Calculated properties

[OFR2] Ru2B (Pnnm): formation energy per atom = 0.01 eV atom⁻¹
[SevenNet-l3i5 (machine-learned potential)] In6NP4As (P3m1): formation energy per atom = -0.09 eV atom⁻¹
[r²SCAN] HoCr2Ge2C (P4/mmm): formation energy per atom = -0.38 eV atom⁻¹
[r²SCAN+rVV10] NaBaCdAs2 (C2/m): formation energy per atom = -0.79 eV atom⁻¹
[r²SCAN+U] CsTl2UBr6 (P21/c): formation energy per atom = -1.53 eV atom⁻¹
[r²SCAN+rVV10] Cr4GeTe8 (F-43m): formation energy per atom = -0.34 eV atom⁻¹
[r²SCAN] SrMg6In4 (P-6m2): formation energy per atom = -0.23 eV atom⁻¹
[GGA-PBEsol] SrMgGaGe2 (I-4m2): formation energy per atom = -0.43 eV atom⁻¹